Al$_{2}$Cr$_{3}$VC$_{2}$ (No. 156), (10$\bar{1}$1) slab, outermost layer Al, subsurface Cr and C by r²SCAN => workfunction 4.4 eV
KLiSO$_{4}$ (No. 82), at the lattice parameters of LiAgSO$_{4}$ by r²SCAN => calculated electronic band gap 6.6 eV
Ni2In-type CoMnGe by HSEsol => magnetization M 1.5 μB per atom [measured: saturation moment per atom = 0.92 μB (Ni2In type, approximate)]
AlGaZnSiN$_{4}$ (No. 82) by HSE => V/N 11 Å3/atom
Al$_{6}$Te$_{2}$Se$_{3}$S (No. 156), (0001) plane strained biaxially by +1% by HSE06+D3 => strain component in the direction normal to (0001) -0.577 %
SrCaBi4O8 (Cm) by optB88-vdW => calculated electronic band gap 2.7 eV
Sn$_{2}$Ga$_{2}$Sc$_{5}$ (No. 64) by r²SCAN => Re(ε) at 633 nm -1.2, imaginary part of the dielectric function at 633 nm 13
Hg$_{3}$PbTe$_{4}$ (No. 38), atomic ordering with Imm2 symmetry by rMS-RPBEl (remark: doubtful: a label or description may not fit the structure that was computed) => density of states within about 0.4 eV of the Fermi energy 0.227 states/eV per atom